With DFT-PBEsol, we obtain for LiCaZrAu (space group F-43m) a conventional cell volume (16 atoms) of 331.5 Å³.

Calculations on CdGeN2 (space group P3m1) with PET-OMat-S (machine-learned potential) yield a volume of the conventional unit cell of 56.10 Å³ and a number of atoms in the cell of 4.

With PET-MAD-S 1.6 (machine-learned potential), we obtain for TiTaNb4N6 (space group P-6m2) a unit cell volume of 125.7 Å³ and a number of formula units Z of 1.

Calculations on SiGe3 (space group P-4m2) with DFT-PBEsol yield a unit cell volume (4 atoms) of 88.76 Å³ and a volume per atom of 22.19 Å³.

Calculations on Al3BAs4 (space group R3m) with DFT-PBEsol yield a unit cell volume (hexagonal axes, 24 atoms) of 494.7 Å³.

With DFT (LDA), we obtain for AgSn5 (space group Cmmm) a volume of the unit cell of 290.8 Å³, a number of formula units Z of 2 and a volume per atom of 24.24 Å³.

With r2SCAN+D3(BJ), we obtain for ZrSnS4 (space group P2/m) a volume of the unit cell of 138.1 Å³, a number of formula units Z of 1 and a volume per atom of 23.01 Å³.

With DFT-PBEsol, we obtain for TiMoN (space group I-4m2) a unit-cell volume of 140.5 Å³ and a number of formula units Z of 4.

With r2SCAN+rVV10, we obtain for Mn2Ag5Ga (space group Pbam) (remark: not the ground state) a volume of the unit cell of 264.3 Å³ and a number of formula units Z of 2.

With DFT-PBEsol, we obtain for KLi6PO6 (space group R-3m) a conventional cell volume (hexagonal axes) of 363.0 Å³, a number of atoms in the cell of 42 and a volume per atom of 8.643 Å³.

Calculations on Co4PtFe4 (space group I4/mmm) with MACE-MPA-0 (machine-learned potential) yield a unit cell volume (18 atoms) of 219.3 Å³.

Calculations on BaZn2Ga2 (space group P4/nmm) with PET-OMat-S (machine-learned potential) yield a unit-cell volume (Z = 2) of 228.7 Å³.

With DFT-r2SCAN, we obtain for rock-salt LiI a conventional cell volume of 218.1 Å³ and a number of formula units Z of 4.

With CHGNet 0.3.0 (machine-learned potential), we obtain for face-centered cubic Cu a unit-cell volume (4 atoms) of 47.32 Å³.

Calculations on Ca2AuMg (space group P4/mmm) with HISS+SOC yield a cell volume V of 107.7 Å³ and a number of formula units Z of 1.

With DFT-PBEsol, we obtain for Nb2O5 (space group Pmma) a unit cell volume of 173.2 Å³ and a number of atoms in the cell of 14.

Calculations on TeO3 (space group R-3c) with DFT-PBEsol yield a cell volume V (hexagonal axes) of 280.5 Å³ and a number of atoms in the cell of 24.

Calculations on CoNiAl (space group P3m1) with EAM (force field) yield a volume of the unit cell (Z = 1) of 35.17 Å³ and a volume per atom of 11.72 Å³.

Calculations on CaNi3Cu2 (space group Cmmm) with DFT-r2SCAN yield a unit cell volume (Z = 2) of 165.4 Å³.

Calculations on CsIBr2 (space group Cmcm) with r2SCAN+rVV10 yield a cell volume V (Z = 4) of 655.0 Å³ and a volume per atom of 40.94 Å³.

With DFT-PBEsol, we obtain for YHfRuIr (space group I4/mmm) a unit-cell volume (16 atoms) of 287.7 Å³.

Calculations on ZnZr3 (space group P63/mmc) with SG4 yield a unit cell volume of 159.7 Å³ and a number of atoms in the cell of 8.

With DFT-r2SCAN, we obtain for Al2RuO6 (space group P-421m) a cell volume V of 171.9 Å³, a number of formula units Z of 2 and a volume per atom of 9.550 Å³.

Calculations on Mg3Rh4Al (space group P4/mmm) with optB86b-vdW yield a volume of the unit cell of 115.2 Å³ and a number of formula units Z of 1.